Simulation summary

Task: estimate the r2SCAN result for tetragonal MgPd7Si2 (magnesium palladium silicide) in I4/mmm, #139.
Answer: E above hull 14 meV per atom, cohesive energy per atom 4.61 eV/atom, density of states at the Fermi energy 0.24 per eV per atom, band-structure Sommerfeld coefficient γ_band 5.6 mJ/(mol K²) and density 8.99 g/cm3